Simulation summary

formula & space group & case & theory & remark & magnetic moment per atom [μB per atom] \\
\hline
PrHoO2Te & I4mm & - & r²SCAN & 4f moments left out & 0.0 \\
CsMnGeTe4 & I222 & - & GGA-PBE & - & 0.0 \\
cubic AlCo & #221 & on the lattice of IrAl & DFT-LDA & - & 0.0 \\
hexagonal Ru$_2$Si & #189 & on the lattice of Pd2Si & DFT-LDA & - & 0.0 \\
LiI & P4/nmm & - & HSE06+D3 & - & 0.0 \\
CrF2 & C2/m & - & GGA-PBE & - & 1.3 \\
tetragonal Bi$_4$Sm$_2$Zn & #115 & - & r²SCAN+rVV10 & 4f moments left out & 0.0 \\
Li2NiMoO4 & C2/c & - & r²SCAN+U & - & 0.0 \\
Cd2ZnS3 & Cmc21 & - & r²SCAN+rVV10 & - & 0.0 \\
tetragonal MnPPd & #129 & - & r²SCAN+rVV10 & - & 0.7 \\
monoclinic EuO$_8$P$_2$Zr & #12 & - & r²SCAN & the magnetic order is undecided & 0.6 \\
Ge2OsI6 & C2/m & - & r²SCAN+rVV10 & - & 0.0 \\
monoclinic Br$_3$ClLi$_4$ & #6 & - & r²SCANh & - & 0.0 \\
trigonal Cl$_6$FeMo & #163 & - & r²SCAN+U+rVV10 & the magnetic order is undecided & 0.0 \\
triclinic Br$_4$I$_2$NiSe$_2$ & #2 & - & r²SCAN+rVV10 & - & 0.0 \\
Na2Cu2Mn2Cl11 & P-1 & - & r²SCAN+U & - & 0.4 \\
orthorhombic FTl & #44 & - & r²SCAN+rVV10 & - & 0.0 \\
FeBr2F & P42/mmc & - & r²SCAN+rVV10 & - & 0.0 \\
tetragonal AsMnRh & #129 & - & r²SCAN & - & 0.0 \\
monoclinic CaCl$_2$O$_8$ & #12 & - & r²SCAN & - & 0.0 \\
tetragonal BaInNi$_5$P$_2$ & #123 & - & r²SCAN & - & 0.0 \\
orthorhombic N$_4$Nb$_2$OTi & #63 & - & r²SCAN & - & 0.0 \\
trigonal MoSeTe & #156 & - & r²SCAN+rVV10 & - & 0.0 \\
trigonal CsILaTe$_2$ & #164 & - & r²SCAN+rVV10 & - & 0.0 \\